Computed values

Compound  Space group  Method  Result
Hf$_{7}$B$_{10}$N$_{2}$  P$\bar{3}$m1  DFT-r2SCAN  unit cell volume (Z = 2) 389.5 Å³
Rb$_{4}$SSe  P4/mmm  mBEEF  unit cell volume 252.1 Å³; number of atoms in the cell 6
Ge  -  rev-vdW-DF2  unit cell volume 193.3 Å³; number of atoms in the cell 8; volume per atom 24.16 Å³
Sc$_{5}$Bi$_{4}$Se  I4/mmm  r2SCAN+rVV10  unit cell volume (Z = 2) 510.0 Å³
Cd2Zn3S3Se2  R3m  DFT-HSE06  unit cell volume (hexagonal axes) 701.6 Å³; number of formula units Z 3; volume per atom 23.39 Å³
tetragonal zircon BiVO$_{4}$  -  r2SCAN+D4  unit cell volume 341.0 Å³; number of atoms in the cell 24
Nb$_{3}$Mn$_{8}$Al  P3m1  DFT-PBE  unit cell volume (12 atoms) 154.4 Å³
VO(NO$_{3}$)$_{2}$  P4/ncc  r2SCAN+U+rVV10  unit cell volume 515.6 Å³; number of atoms in the cell 40; volume per atom 12.89 Å³
ZnHfO$_{3}$  R$\bar{3}$  DFT-PBEsol  unit cell volume (hexagonal axes) 343.3 Å³; number of formula units Z 6; volume per atom 11.44 Å³
SiO2  C2  non-SCC DFTB (tight binding)  unit cell volume (Z = 8) 388.9 Å³
Fe$_{14}$CoNi  I4/mmm  MEAM (force field)  unit cell volume 373.8 Å³; number of formula units Z 2; volume per atom 11.68 Å³
RbZn$_{2}$BO$_{3}$Cl$_{2}$  R32  DFT-PBEsol  unit cell volume (hexagonal axes) 577.3 Å³; number of atoms in the cell 27; volume per atom 21.38 Å³
GdNi$_{2}$Ga  Pnma  DFT-r2SCAN  unit cell volume (Z = 4) 258.1 Å³
CdZn$_{2}$Se$_{3}$  P3m1  Stillinger-Weber (force field)  unit cell volume (12 atoms) 291.6 Å³
AgCu2TeS  P21/m  DFT-r2SCAN  unit cell volume (Z = 2) 191.6 Å³; volume per atom 19.16 Å³
MoGe  Pnma  DFT-r2SCAN  unit cell volume (8 atoms) 129.0 Å³; volume per atom 16.13 Å³
BaLa$_{2}$MgCo  P4/mmm  DFT-r2SCAN  unit cell volume (5 atoms) 160.2 Å³
Sc$_{2}$FeSi$_{2}$  C2/m  DFT-r2SCAN  unit cell volume 328.8 Å³; number of atoms in the cell 20
Sc$_{3}$ZnN  Pm$\bar{3}$m  DFT-PBEsol  unit cell volume 82.52 Å³; number of formula units Z 1
GaSn$_{2}$  Fm$\bar{3}$m  DFT-PBEsol  unit cell volume (Z = 4) 313.4 Å³
Nb$_{5}$Ag  Cmmm  DFT (LDA)  unit cell volume (12 atoms) 204.5 Å³
Ca$_{9}$In$_{2}$O$_{12}$  Cmcm  DFT-r2SCAN  unit cell volume 1239 Å³; number of atoms in the cell 92
H$_{2}$I$_{3}$  Fdd2  rVV10  unit cell volume (40 atoms) 1208 Å³; volume per atom 30.20 Å³
La$_{2}$GaAlO$_{6}$  R$\bar{3}$  MACE-MPA-0 (machine-learned potential)  unit cell volume (hexagonal axes) 349.3 Å³; number of atoms in the cell 30; volume per atom 11.64 Å³